Computed values

compound; symmetry; method; remark; magnetic moment [μB per formula unit]
Mo6TiS14Br12; No. 166; r²SCAN+D4; -; 0.00
B2 CoFe; -; optB88-vdW; -; 4.49
Li2MnFeV2O8; C2/m; PBEsol; another spin order may be lower; 9.00
Ca3RuInP4; P2/m; r2SCAN; -; 0.00
Cu2Mn2Ca3P4; No. 164; r2SCAN; -; 0.00
Ag3SnBr2F6; C2/m; r2SCAN; -; 0.83
AlFeCrV; No. 216; r2SCAN; -; 2.0
TaMn4Ir; F-43m; r2SCAN; -; 0.00